First-principles data

Formula & Space group & Functional & Result \\
\hline
GdPt4In & #216 & r2SCAN meta-GGA & unit cell volume 439.9 Å³; number of formula units Z 4 \\
Na2RuTaO6 & #14 & r2SCAN meta-GGA & cell volume (Z = 2) 223.6 Å³; volume per atom 11.18 Å³ \\